Calculated properties

| crystal | symmetry | case | theory | result |
|---|---|---|---|---|
| Cs3Sn4Cl12 | Im-3m | - | r2SCAN+rVV10 | heat of formation -1.6 eV atom⁻¹ |
| Na4PtSc3O8 | C2/m, #12 | - | r²SCAN | energy above the convex hull 69 meV atom⁻¹; E_coh 5.36 eV atom⁻¹; density 4.90 g/cc; E_form (SOC) -2.560 eV atom⁻¹; cohesive energy including spin-orbit coupling 5.32 eV atom⁻¹ |
| LiFeVSe3 | P2_1/m, #11 | - | r²SCAN | principal component of the electric field gradient at the lithium site 0.08 ×10²¹ V/m²; quadrupole asymmetry parameter for lithium 0.37; Li quadrupolar coupling constant C_Q (absolute value) 0.079 MHz; position of the highest-frequency peak in the lithium NQR spectrum 0.040 MHz; principal component of the electric field gradient at the iron site -1.48 ×10²¹ V/m²; quadrupole asymmetry parameter for iron 0.39 |
| Y5RuRh4 | P4/mmm, #123 | - | r²SCAN | imaginary part of the dielectric constant due to interband transitions at 0.5 eV 85; imaginary part of the dielectric constant due to interband transitions at 0.75 eV 45; imaginary part of the dielectric constant due to interband transitions at 1 eV 28; imaginary part of the dielectric constant due to interband transitions at 1.25 eV 19; imaginary part of the dielectric constant due to interband transitions at 1.5 eV 14; imaginary part of the dielectric constant due to interband transitions at 2 eV 9.3 |
| AlTaO4 | I4_1md, #109 | - | r²SCAN | ω_max 891 cm⁻¹; average phonon wavenumber 420 cm⁻¹; Debye temperature from the first moment of the phonon density of states 806 K; largest phonon band gap 30 cm⁻¹; vibrational energy at 0 K 78.2 meV atom⁻¹; gravimetric heat capacity at constant volume (298 K) 0.389 J g⁻¹ K⁻¹ |
| Ag3BiO6 | Cmmm, #65 | - | SevenNet-l3i5 (machine-learned potential) | lowest optical-branch frequency at the BZ center (negative for an imaginary mode) -225.9 cm⁻¹ |
| NiV2O6 | C2/m, #12 | evaluated at temperature T = 300 K | r2SCAN+U | intragrain lattice thermal conductivity along a for a grain size of 100 nm 3.9 W/(m K); b-axis lattice thermal conductivity of a single 100 nm grain 5.7 W/(m K); intragrain lattice thermal conductivity along c for a grain size of 100 nm 3.5 W/(m K) |
| RbCo2CrCl8 | R-3, #148 | - | HSE | largest sphere-integrated Cr moment magnitude 2.75 μB; largest sphere-integrated Co moment magnitude 2.57 μB |